Calculated properties

According to DFT-PBEsol, YIn2N3 [Immm] has a volume of the conventional unit cell (12 atoms) of 158.0 Å³. At the r2SCAN+rVV10 level, CaVCrB6 [Imm2] shows a conventional cell volume of 168.3 Å³, a number of atoms in the cell of 18 and a volume per atom of 9.348 Å³. According to EAM (force field), NiAgCu2 [R3m] has a volume of the unit cell (hexagonal axes) of 160.2 Å³ and a number of atoms in the cell of 12. According to r2SCAN+rVV10, KIr2As2 [I4/mmm] has a cell volume (10 atoms) of 211.4 Å³ and a volume per atom of 21.14 Å³. According to DFT-r2SCAN, ordered K1.5Na0.5ThO3 [C2/c] has a conventional cell volume (48 atoms) of 853.4 Å³ and a volume per atom of 17.78 Å³. According to PET-MAD-S 1.6 (machine-learned potential), Zn4S3O [P6_3mc] has a cell volume (Z = 2) of 277.4 Å³. At the DFT-r2SCAN level, CaYAlTiO6 [P-1] shows a unit-cell volume (20 atoms) of 212.8 Å³. At the DFT-r2SCAN level, BaRe2O8 [I-4] shows a unit-cell volume of 405.7 Å³ and a number of atoms in the cell of 22. According to DFT-r2SCAN, Li5Ti3Ge2B5O20 [Cmcm] has a volume of the conventional unit cell (140 atoms) of 1163 Å³. According to DFT-PBEsol, MnFeAl2 [P4/mmm] has a volume of the unit cell (Z = 1) of 48.51 Å³ and a volume per atom of 12.13 Å³. According to DFT-PBEsol, Zr2SnGeO8 [I-42m] has a conventional cell volume of 259.8 Å³ and a number of formula units Z of 2. According to MACE-MPA-0 (machine-learned potential), Ir2AgRh3Ni2Al8 [Amm2] has a volume of the unit cell of 433.2 Å³ and a number of atoms in the cell of 32. At the DFT-r2SCAN level, cubic WC shows a unit cell volume (8 atoms) of 83.53 Å³. At the MACE-MPA-0 (machine-learned potential) level, Ga2CO [R3m] shows a cell volume V (hexagonal axes, Z = 3) of 151.7 Å³. According to PET-OMat-S+D3(BJ) (machine-learned potential), BiSb3Se2Te4 [Cm] has a unit-cell volume of 609.0 Å³ and a number of formula units Z of 2. According to r2SCAN+U, Co2OF3 [P2_1] has a conventional cell volume of 132.4 Å³ and a number of atoms in the cell of 12. According to DFT-r2SCAN, K2Zr11NbTe8 [Cmmm] has a volume of the conventional unit cell (44 atoms) of 1262 Å³. At the DFT-PBE level, Zn3S2F2 [I-4m2] shows a volume of the unit cell (Z = 4) of 490.0 Å³ and a volume per atom of 17.50 Å³. According to r2SCAN+rVV10, Cu2In2SnS5 [P1] has a unit cell volume (40 atoms) of 880.4 Å³. According to DFT-PBEsol, AlMoN2 [R-3m] has a conventional cell volume (hexagonal axes) of 107.9 Å³ and a number of formula units Z of 3. According to optB86b-vdW, ScPt2Si [Cmcm] has a unit cell volume of 254.4 Å³ and a number of formula units Z of 4. According to optB86b-vdW, Cr2Mn3Al [P4/mmm] has a cell volume V (Z = 1) of 67.31 Å³. At the DFT-r2SCAN level, ordered Hf2CoNiSi0.5Ge3.5 [Cm] shows a unit cell volume of 487.2 Å³ and a number of atoms in the cell of 32. At the DFT-r2SCAN level, Zr5NiPb3 [P6_3/mcm] shows a unit cell volume of 391.9 Å³ and a number of formula units Z of 2. According to DFT-HSE06, ScCuO2 [C2/m] has a volume of the conventional unit cell (8 atoms) of 102.3 Å³. At the r2SCAN+U level, trirutile-type Li2MoF6 shows a unit-cell volume of 199.1 Å³, a number of atoms in the cell of 18 and a volume per atom of 11.06 Å³. At the PET-MAD-S 1.6 (machine-learned potential) level, NaGaS2 [I-42d] shows a unit cell volume of 364.3 Å³ and a number of atoms in the cell of 16. At the DFT-PBE level, Tl2NiMnO6 [Fm-3m] shows a unit-cell volume (Z = 4) of 447.6 Å³. At the optB88-vdW level, NiAuIn [F-43m] shows a conventional cell volume (12 atoms) of 220.8 Å³. At the DFT-r2SCAN level, NaPbIrH6 [F-43m] shows a unit-cell volume of 410.4 Å³, a number of atoms in the cell of 36 and a volume per atom of 11.40 Å³. According to PET-MAD-S 1.6 (machine-learned potential), V4Zn5 [I4/mmm] has a unit-cell volume (Z = 2) of 244.8 Å³. According to r2SCAN+D3(BJ), LaBiO2IBr [Imm2] has a unit cell volume (Z = 4) of 575.0 Å³.